SrLaAg2Ga2 (P-3m1), -1.2% uniaxial strain along [11-20] by vdW-DF-C09 (remark: doubtful: it relaxed to a cell whose proportions differ from the given one's by over 8%) => volume 24.0 Å3/atom
tetragonal manganese tantalum molybdenum oxide (MnTaMoO6) (No. 102) by r2SCAN+U => elastic shear modulus 86.3 GPa, Young's modulus (Y) 224 GPa, Poisson's ratio ν 0.30, theoretical density 6.82 g/cm^3, bulk modulus under hydrostatic loading 187 GPa, universal anisotropy index (5G_V/G_R + K_V/K_R − 6) 0.96
a-Ge21Te35S44 (at.%) by r2SCAN+rVV10 (remark: a learned potential made the glass; the alloy has partly unmixed; its conductivities tend to be high) => 300 K min. thermal conductivity (Cahill-Pohl) 0.28 W/mK, high-temperature amorphous limit of thermal conductivity (Cahill–Pohl) 0.28 W/mK, longitudinal sound velocity 2.38 km s⁻¹, transverse speed of sound 1.30 km s⁻¹
tetragonal intermetallic Sc5Co4In (No. 123) by DFT (PBEsol) (remark: doubtful) => density of states N(E) averaged over approximately E_F ± 0.2 eV 0.492 states/eV per atom, spin polarisation near the Fermi level 29.07 %